Computed values

double perovskite ScBa₂SbO₆, Zr at the Sc position by r2SCAN with HSE06 band edges => no. of unpaired e⁻ (charge +1) 0.00, no. of unpaired e⁻ (charge 0) 1
niobium trisulfide (space group Cmcm, #63) by HSE06+D3(BJ) => calculated band gap 0.0 eV; vs observed: NbS3 (type II, P21/m): band gap 0.38 eV (Peierls gap 2Δ of the charge-density-wave state)
SrRhCuSi2 (space group I-4m2) by DFT-r2SCAN => mean net atomic charge of Sr from Bader analysis 1.37 e, mean net atomic charge of Rh from Bader analysis -1.04 e, mean net atomic charge of Cu from Bader analysis -0.20 e, mean net atomic charge of Si from Bader analysis -0.06 e
Nb₂Ta₃TiC₆ (space group P3m1, #156) by MACE-MPA-0 (machine-learned potential) => Hill shear modulus 201.5 GPa, Hill Young's modulus EH 504.6 GPa, elastic stiffness constant C11 593.6 GPa, elastic stiffness constant C12 194.1 GPa, elastic stiffness constant C13 227.1 GPa, elastic stiffness constant C33 569.9 GPa
AuCuS₄ (space group P2/c, #13), hole-type charge carriers by HSE06 + spin-orbit coupling => max. power factor/τ (Seebeck magnitude ≥ 100 μV/K, T = 300 K) 7.3 ×10¹⁰ W/(m K² s), max. power factor/τ (Seebeck magnitude ≥ 100 μV/K, T = 600 K) 27 ×10¹⁰ W/(m K² s)
ZnCa₅O₆ (space group C2/m, #12), Li at the Zn position by DD-RSH-CAM (remark: further charges may be stable) => (0/+) CTL above the VBM 1.12 eV, (0/+) CTL below the CBM 5.45 eV, (-/0) CTL above the VBM 1.63 eV, (-/0) CTL below the CBM 4.94 eV
Ru₅TaHf₂Si₂ (space group P4/mbm, #127) by DFT-r2SCAN => σ_abs/V for a small spherical nanoparticle in water at λ = 400–700 nm 7.0 μm²/μm³, σ_abs/V for a small spherical nanoparticle in water at λ = 700–1350 nm 2.9 μm²/μm³
W₂InCsO₈ (space group P3̄m1, #164) by PET-OMat-S (machine-learned potential) => lowest zone-center optical phonon frequency (negative if imaginary) 37.33 cm-1
TlK₃Rb₂Br₆ (space group C2/m, #12) by r2SCAN+rVV10 => effective mass of electrons along the crystallographic b axis 0.40 m₀, effective mass mn* for electrons 2° away from the c axis 0.86 m₀, effective electron mass at 2° to the a* axis 7.8 m₀
Cr₁₀BaO₁₅ (space group Cmce, #64) by r2SCAN+U => me* 9.30 m₀
MoPO₄ (space group Cmcm, #63) by r2SCAN+U shifted to the HSE06 gap => direct absorption onset at α = 1 μm⁻¹ 4.05 eV, calculated absorption onset relative to the band gap 0.42 eV, direct absorption onset at α = 10 μm⁻¹ 5.13 eV, α_direct at λ = 589 nm 0.00 per μm, theoretical maximum power conversion efficiency of a 0.5 μm thick solar cell from direct absorption 0.0 %
UK₃O₂F₅ (space group I4₁/a, #88) by DFT-r2SCAN => energy above the ground-state hull 0.0 meV/atom, cohesive energy 4.96 eV/atom, mass density 4.26 g/cc, formation energy E_f calculated with spin–orbit coupling (SOC) -3.328 eV/atom; vs observed: density 4.263 g/cm³ (tetragonal, single crystal, given as specific gravity)
TiScTe₄ (space group P2/m, #10) by r2SCAN+rVV10 => unscreened intraband plasma energy 3.36 eV, unscreened plasma energy (minimum over polarisation directions) 2.66 eV, lowest-energy plasmon 17.16 eV, total solar absorptance of an opaque surface 56 %, visible light transmittance of a 10 nm film 45 %, width of the hyperbolic frequency range 0.00 eV
Rb2CaCdCl6 (space group Fm-3m) by r2SCAN+rVV10 => highest pure quadrupole resonance frequency of chlorine 6.93 MHz
AgCaBa (space group P2₁/c, #14) by DFT-r2SCAN => number of electrons in occupied 5p states per Ba atom 6.0, DOS-weighted average of E − EF over occupied Ba 5p states -14.44 eV, number of electrons in occupied 4d states per Ag atom 9.9, DOS-weighted average of E − EF over occupied Ag 4d states -5.00 eV
TiF3 (space group Cmmm) by r2SCAN+U => average atomic basin volume of titanium from Bader analysis 8.0 Å3, average atomic basin volume of fluorine from Bader analysis 15.9 Å3
Sr4ZnRe2O12 (space group R-3m) by DFT-r2SCAN => shortest Re–O distance 1.82 Å, shortest Zn–O distance 2.05 Å, shortest Sr–O distance 2.67 Å
Au2(SeO3)2(SeO4) (space group Cmc21), Co on Au's site by r2SCAN+rVV10 with HSE06 band edges => zero-phonon transition energy for electron capture by the q = +1 defect 1.94 eV, lattice reorganization energy λ (e⁻ capture, initial q = +1) 0.42 eV, average vibrational quantum for electron capture by a centre of charge +1 64 meV, PL band maximum ħω_max for radiative capture of a CBM electron in charge state +1 1.51 eV
Cr₄W₂V₃ (space group P3̄m1, #164) by DFT-r2SCAN => density of states at the Fermi level with spin-orbit coupling 0.49 per eV per atom, atomization energy per atom with SOC 4.74 eV/atom
melt-quenched amorphous zirconium magnesium strontium oxynitride (Mg/(Zr+Mg+Sr) = 0.12, Sr/(Zr+Mg+Sr) = 0.08, N/(N+O) = 0.17) by r2SCAN+rVV10 (remark: a learned potential made the glass) => phonon heat capacity Cv(100 K) in the harmonic approximation 0.183 J/(g K), phonon heat capacity Cv(150 K) in the harmonic approximation 0.285 J/(g K), phonon heat capacity Cv(200 K) in the harmonic approximation 0.365 J/(g K), phonon heat capacity Cv(250 K) in the harmonic approximation 0.424 J/(g K), phonon heat capacity Cv(300 K) in the harmonic approximation 0.466 J/(g K), phonon heat capacity Cv(400 K) in the harmonic approximation 0.518 J/(g K)
YSi3N5 (space group P212121), S on N's site, site 4a at 0.18 0.7 0.7 by DFT-HSE06 => (-/+) CTL above the VBM 3.95 eV, (-/+) CTL below the CBM 1.19 eV
ZrMoN2 (space group P63/mmc) by DFT-r2SCAN => enthalpy of formation -1.0 eV/atom
CrPrSe₃ (space group Pnma, #62) by r2SCAN+rVV10 (remark: 4f moments left out) => magnetic moment 0.0 μB per atom
In2Si2O7 (space group P21/c) by DFT-r2SCAN => κL along the highest-κ direction at 300 K (r2SCAN, BTE) 8.12 W/(m·K)
rock-salt scandium monoselenide (space group Fm3̄m, #225) by DFT-r2SCAN => interband imaginary permittivity ε″ at 0.5 eV 5.7, interband imaginary permittivity ε″ at 0.75 eV 2.5, interband imaginary permittivity ε″ at 1 eV 2.3, interband imaginary permittivity ε″ at 1.25 eV 2.1, interband imaginary permittivity ε″ at 1.5 eV 2.3, interband imaginary permittivity ε″ at 2 eV 2.0
Y3PdO (space group Cmcm) by DFT-r2SCAN => ε1 at 633 nm -4.5, Im(ε) at 633 nm 16
CoTm₂BaO₅(001) surface (space group Pnma, #62), terminated by Co over 2 O by r2SCAN+U => specific surface energy 1.4 J/m^2
MnAgO₃ (space group P1̄, #2) by r2SCAN+U => Js 0.42 T, spin polarization P at the Fermi energy 75 %
MgTa2Ru5B2 (space group P4/mbm) by DFT-r2SCAN => Ta 5d PDOS at EF (states/eV/Ta atom) 0.50, Ru 4d PDOS at EF (states/eV/Ru atom) 0.68, B 2p PDOS at EF (states/eV/B atom) 0.088
LaCuHf2N4 (space group Cmcm) by DFT-r2SCAN (remark: without LO-TO splitting) => top zone-centre optical mode 740 cm-1
Ru₂Ni₂La₃P₄ (space group P3̄m1, #164) by DFT-r2SCAN => number of electrons in occupied 5d states per La atom 2.2, DOS-weighted average of E − EF over occupied La 5d states -2.70 eV, number of electrons in occupied 4f states per La atom 0.2, DOS-weighted average of E − EF over occupied La 4f states -1.95 eV, number of electrons in occupied 3d states per Ni atom 8.9, DOS-weighted average of E − EF over occupied Ni 3d states -1.91 eV
CrMn₃Te₈ (space group R3̄m, #166) by r2SCAN+rVV10 => on-site magnetic moment m_Mn 3.56 Bohr magnetons, on-site magnetic moment m_Cr 2.99 Bohr magnetons